1. P21/m TaSe3(001) on P21/c HfO2(10-1): r2SCAN+rVV10 shortest distance across 2.13 Å, interface dipole 0.247 eV
2. PrB6(111) covered by NiSb(10-10): r2SCAN+rVV10 work of separation 0.84 J/m², shortest distance across 2.32 Å, contact potential 0.73 eV
3. rhombohedral NaGaNbP3O12 (R3c, rhombohedral): r2SCAN shifted to the HSE06 gap refractive index at long wavelengths 1.73, electronic permittivity 2.99, refractive index at 589 nm 1.77, birefringence at long wavelengths 0.007, birefringence at 589 nm 0.005, Abbe number 28
4. monoclinic Fe6Ge5 (C2/m, monoclinic), temperature: 300 K: r²SCAN (remark: metallic, and in good metals electrons carry most of the heat; the lattice part leaves out scattering by electrons, so may be too high) lattice thermal conductivity (a) 3.0 W/(m K), lattice thermal conductivity (b) 2.8 W/(m K), lattice thermal conductivity (c) 2.3 W/(m K)
5. orthorhombic ordered Mg0.5Zn0.5S (Pmc2_1, orthorhombic): GGA-PBEsol lowest optical phonon at the zone centre (negative if imaginary) 63.40 cm⁻¹, mean electronic relative permittivity 5.004, long-wavelength refractive index (mean over directions) 2.237
6. Co3Pt/a-HfO2 interface: r2SCAN with HSE06 band edges (remark: a learned potential made the glass; doubtful) hole barrier 3.347 eV
7. trigonal CrCaKBr6 (P-31c, trigonal): r2SCAN+SOC spin magnetisation 0.12 T
8. tetragonal Ga3Rh4Ti (P4/mmm, tetragonal): r²SCAN formation energy -0.83 eV/atom
9. monoclinic ordered Hg0.4Zn0.6Te (Cm, monoclinic): GGA-PBEsol elastic Debye temperature 181.2 K
10. MgFe4P12O36 (P1): r2SCAN+U elastic constant (C11) 134 GPa, elastic constant (C12) 54.8 GPa, elastic constant (C13) 53.6 GPa, elastic constant (C22) 166 GPa, elastic constant (C23) 44.7 GPa, elastic constant (C33) 139 GPa
11. orthorhombic PdAgO2 (Pmna, orthorhombic): r²SCAN volume 13.5 Å³/atom
12. rhombohedral TmTlS2 (R-3m, rhombohedral), conduction electrons: r2SCAN+SOC Seebeck coefficient at 300 K (doping 1e+18 per cm³) -592 μV/K, Seebeck coefficient at 300 K (doping 1e+19 per cm³) -394 μV/K, Seebeck coefficient at 300 K (doping 1e+20 per cm³) -203 μV/K, Seebeck coefficient at 300 K (doping 1e+21 per cm³) -59 μV/K